{"compound": "europium nickel phosphide EuNi2P4", "space_group": "Fddd, orthorhombic", "method": "r²SCAN", "stiffness coefficient c11 [GPa]": 200, "stiffness coefficient c12 [GPa]": 70.8, "stiffness coefficient c13 [GPa]": 69.4, "stiffness coefficient c22 [GPa]": 182, "stiffness coefficient c23 [GPa]": 86.7, "stiffness coefficient c33 [GPa]": 209}
{"compound": "SnBi3", "space_group": "Pmm2", "method": "r2SCAN+rVV10", "occupation n_6p per Bi atom": 3.1, "Bi 6p-band center vs. EF (occupied states) [eV]": -2.59}
{"compound": "copper molybdenum bromide Cu2MoBr6", "space_group": "R-3, rhombohedral", "method": "r2SCAN+rVV10", "average volume per atom [Å3/atom]": 24.7}
{"compound": "lithium indium molybdenum oxide LiInMo3O8", "space_group": "P3m1, trigonal", "system": "at a temperature of 300 K", "method": "r2SCAN+U", "median free path ℓ of the phonons that carry heat [nm]": 71, "median phonon group velocity (heat-carrying modes) [km/s]": 3.7, "median relaxation time of heat-carrying phonons [ps]": 17}
{"compound": "intermetallic SrAu2Zn", "space_group": "Pnma, orthorhombic", "method": "r²SCAN", "L* (CIELAB colour)": 82, "CIELAB a* (+ red, − green)": 0.00, "color parameter b*": 4, "CIELAB chroma": 4}
{"compound": "ordered Mg0.5Zn0.5Se", "space_group": "Pna21, orthorhombic", "system": "Mg self-interstitial, at the defect's most favorable μ limit", "method": "r2SCAN+rVV10 with HSE06 band edges", "remark": "further charges may be stable", "energy of defect formation with the Fermi level at the gap centre [eV]": 1.57}
{"compound": "niobium molybdenum boride NbMoB3", "space_group": "Cmcm, orthorhombic", "method": "r²SCAN", "calculated density [g cm⁻³]": 7.61, "energy relative to competing phases [meV per atom]": -6, "cohesive energy Ec [eV/atom]": 6.80, "DOS at the Fermi level [per eV per atom]": 0.33}
{"compound": "HgC4N2H4Cl2", "space_group": "C2/m, monoclinic", "method": "r2SCAN+rVV10 and r2SCAN", "strongest IR peak position [cm-1]": 1436, "band strength A of the most intense IR absorption [km/mol]": 295, "total infrared intensity [km/mol]": 1254, "wavenumber of the highest-lying longitudinal polar phonon [cm-1]": 3187}
{"compound": "intermetallic ThPb", "space_group": "I41/amd, tetragonal", "method": "r²SCAN", "absorption cross section per unit volume of a small sphere in water from 400 to 700 nm [μm²/μm³]": 13, "absorption cross section per unit volume of a small sphere in water from 700 to 1350 nm [μm²/μm³]": 4.9}
{"compound": "Ca6Sb2AsP", "space_group": "P21/c", "system": "P vacancy, in the growth that favours it most", "method": "r2SCAN+rVV10 with HSE06 band edges", "remark": "further charges may be stable", "energy of defect formation with the Fermi level at the gap centre [eV]": 1.59}
{"compound": "film of TaSi2 (10-10) on HgCdO2 (100)", "method": "r2SCAN+rVV10", "remark": "this method failed a lab check: work of separation", "W_sep [J m-2]": 3.25}
{"compound": "LaYNi3", "space_group": "Cmcm", "method": "r²SCAN", "La 5d contribution to N(EF) in states per eV per La atom": 0.78, "La 4f contribution to N(EF) in states per eV per La atom": 0.061, "Y 4d contribution to N(EF) in states per eV per Y atom": 0.58, "Ni 3d contribution to N(EF) in states per eV per Ni atom": 0.68}
{"compound": "AgSb2As", "space_group": "P4mm, tetragonal", "method": "r²SCAN", "E_form [eV/atom]": 0.13}
{"compound": "Au2SrSiSSe3", "space_group": "P1, triclinic", "system": "with the lattice vectors of SrAg2SiSSe3", "method": "PBEsol", "lowest zone-center optical phonon frequency (negative if imaginary) [cm-1]": 29.01}
{"compound": "monolayer MoxW1−xS2 (x = 0.25) stacked on monolayer WTeS", "method": "r2SCAN+rVV10 with HSE06 band edges", "remark": "this method failed a lab check: barrier for holes", "valence band discontinuity ΔEv (positive if higher in the bottom layer) [eV]": -0.0488}
{"compound": "PbSe1−xSx (x = 0.511)", "space_group": "Fm-3m, cubic", "system": "chemically disordered alloy", "method": "r2SCAN+rVV10", "E_form [eV/atom]": -0.66}
{"compound": "hafnium titanium niobium nitride HfTi2NbN4", "space_group": "P4mm, tetragonal", "method": "r2SCAN+SOC", "near-Fermi-level density of states (DOS, window half-width ≈ 0.4 eV) [states/eV per atom]": 0.402}
{"compound": "intermetallic La2Mg12Pt7", "space_group": "P-6, hexagonal", "method": "r²SCAN", "E_form [eV/atom]": -0.81}
{"compound": "SnSe (111) (Cmcm)/MoSe2 (0001) interface, coincidence cell 2", "method": "r2SCAN+rVV10 with HSE06 band edges", "valence band discontinuity ΔEv (positive if higher in the film) [eV]": 0.742, "conduction band discontinuity ΔEc (positive if higher in the film) [eV]": -0.170}
{"compound": "crystalline IrRu/amorphous Al2O3, with 7 interfacial O atoms per nm²", "method": "r2SCAN with HSE06 band edges", "remark": "a learned potential made the glass; doubtful", "Schottky barrier to the valence band [eV]": 2.257}
{"compound": "lead yttrium oxide Pb2Y2O7", "space_group": "Fd-3m, cubic", "method": "HSE06", "calculated Eg^dir [eV]": 2.32, "calculated energy gap including spin-orbit interaction [eV]": 2.27, "calculated spin-orbit-corrected direct band-gap energy [eV]": 2.27}
{"compound": "La2AgAl3", "space_group": "Cm", "method": "r²SCAN", "mean net atomic charge of La from Bader analysis [e]": 1.29, "mean net atomic charge of Ag from Bader analysis [e]": -1.36, "mean net atomic charge of Al from Bader analysis [e]": -0.41}
{"compound": "MgNiCuZn", "space_group": "F-43m", "system": "at 10 GPa", "method": "PBEsol", "calculated band gap [eV]": 0.00}
{"compound": "cesium sodium bismuth chloride (Cs2NaBiCl6)", "space_group": "R-3, rhombohedral", "method": "r2SCAN+rVV10", "E_hull [meV per atom]": 0.0, "cohesive energy Ec [eV/atom]": 3.25, "calculated density [g cm⁻³]": 3.78, "formation energy per atom including spin-orbit coupling [eV/atom]": -1.894}